{"compound": "FrZnVF6", "space_group": "#74", "method": "r²SCAN+U", "distance to the next valence band of its spin [eV]": 0.01}
{"compound": "Ag2OF3", "space_group": "P-1", "method": "r²SCAN+rVV10", "distance to the next valence band of its spin [eV]": 0.13}
{"compound": "C9H9CuNO2S", "space_group": "#2", "method": "r²SCAN+rVV10", "distance to the next valence band of its spin [eV]": 0.00}
{"compound": "K2HgNp3O12", "space_group": "#12", "method": "r2SCAN", "distance to the next valence band of its spin [eV]": 0.39, "distance to the valence top of the other spin [eV]": 0.34}
{"compound": "Sr2FeTaO6", "space_group": "Fm-3m", "method": "r²SCAN+U", "distance to the next valence band of its spin [eV]": 0.00}
{"compound": "Rb2CeAcS4", "space_group": "#10", "method": "r²SCAN+rVV10", "distance to the next valence band of its spin [eV]": 1.94, "distance to the valence top of the other spin [eV]": 1.97}
{"compound": "Rb3Ho3US8", "space_group": "#166", "method": "r²SCAN+rVV10", "distance to the next valence band of its spin [eV]": 0.06}
{"compound": "TlAgScCl6", "space_group": "#5", "method": "r²SCAN+rVV10", "distance to the next valence band of its spin [eV]": 0.09}